Calculated properties

[r2SCAN] Mg3CdO4 (P-43m): cell volume V (8 atoms) = 102.9 Å³
[PET-OMat-S (machine-learned potential)] GaAl3B2As6 (Cm): volume of the unit cell = 482.2 Å³, number of formula units Z = 2
[r2SCAN+rVV10] Cs2RbAg2GaS4 (P21/c): unit cell volume (Z = 4) = 1254 Å³
[GFN1-xTB (tight binding)] In4SbAs3 (P3m1): unit cell volume = 237.2 Å³, number of formula units Z = 1, volume per atom = 29.65 Å³
[r2SCAN] ScPd4In3 (I4/mmm): unit cell volume = 278.9 Å³, number of formula units Z = 2, volume per atom = 17.43 Å³
[PBEsol] LiScBiNbO6 (Pm): unit cell volume (Z = 1) = 133.0 Å³, volume per atom = 13.30 Å³
[r2SCAN] La2Pt3AlGe4 (P-4m2): volume of the unit cell (10 atoms) = 195.7 Å³
[r2SCAN] ScAlO3 perovskite (Pnma): volume of the conventional unit cell (20 atoms) = 185.6 Å³
[r2SCAN] In2SnSe (Pmm2): unit cell volume (4 atoms) = 132.9 Å³
[r2SCAN] ThOSe (P4/nmm): cell volume = 115.4 Å³, number of atoms in the cell = 6
[r2SCAN+rVV10] RhGeTe (Pbca): unit cell volume (Z = 8) = 471.1 Å³
[r2SCAN] CaRh6Se8 (R-3): conventional cell volume (hexagonal axes) = 890.1 Å³, number of formula units Z = 3, volume per atom = 19.78 Å³
[r2SCAN+rVV10] Au2InGaTe4 (I-42m): unit cell volume = 498.7 Å³, number of atoms in the cell = 16
[PET-MAD-S 1.6 (machine-learned potential)] MgHg3S2Te2 (R3m): unit cell volume (hexagonal axes) = 724.7 Å³, number of formula units Z = 3
[PBEsol] CaPbTi2O6 (Pmm2): volume of the unit cell = 126.7 Å³, number of atoms in the cell = 10, volume per atom = 12.67 Å³
[PET-OMat-S (machine-learned potential)] BaTiAs2 (P6_3/mmc): volume of the conventional unit cell (8 atoms) = 200.8 Å³, volume per atom = 25.10 Å³
[PBEsol] Zr8MgAl (P4/m): unit-cell volume = 214.8 Å³, number of formula units Z = 1, volume per atom = 21.48 Å³
[r2SCAN+SOC] Cs4Rb2PAs (P-6m2): unit-cell volume (8 atoms) = 361.8 Å³
[PET-OMat-S (machine-learned potential)] Nb2MnPt9 (P4/mmm): volume of the unit cell = 189.5 Å³, number of formula units Z = 1, volume per atom = 15.80 Å³
[CHGNet 0.3.0 (machine-learned potential)] PrCuAl3 (I4mm): volume of the conventional unit cell (Z = 2) = 193.6 Å³
[PBEsol] CaB2C2 (I4/mcm): unit cell volume (20 atoms) = 207.1 Å³, volume per atom = 10.35 Å³
[rMS-RPBEl] Ta2C (Fd-3m): unit-cell volume (Z = 16) = 663.2 Å³, volume per atom = 13.82 Å³
[r2SCAN] Ta5Cr2C5 (I4/mmm): unit cell volume (Z = 2) = 276.2 Å³
[PBEsol] Ba3Sc2Cu2O5S2 (I4/mmm): conventional cell volume = 451.6 Å³, number of formula units Z = 2
[r2SCAN] Ca2Pd3Be (P6_3/mmc): unit cell volume (12 atoms) = 212.0 Å³, volume per atom = 17.67 Å³
[r2SCAN] Co2Pd3 (R-3m): cell volume (hexagonal axes) = 202.3 Å³, number of formula units Z = 3
[r2SCAN+rVV10] Hf4NiP2Te2 (P-3m1): unit cell volume (Z = 1) = 190.8 Å³
[r2SCAN] W2IrPt (Pmm2): unit cell volume (Z = 1) = 60.12 Å³, volume per atom = 15.03 Å³
[r2SCAN+rVV10] Pb2Sc5Ti2N6 (P6_3/mmc): volume of the unit cell (30 atoms) = 403.5 Å³
[r2SCAN] RbMo2HgSb5 (I4/mcm): unit cell volume (36 atoms) = 1031 Å³
[SevenNet-0 (machine-learned potential)] LaSO (Cmce): unit cell volume = 471.2 Å³, number of formula units Z = 8
[r2SCAN] YCoGe2 (Cmcm): volume of the unit cell (16 atoms) = 280.2 Å³